Simulation summary

Within r2SCAN+rVV10 with HSE06 band edges, Pm-3m VRh3(100) on Cmc21 Bi2GeO5(100) (remark: this method failed a lab check: a barrier's change between two metals on one substrate) is found to have a hole barrier height of 2.77 eV.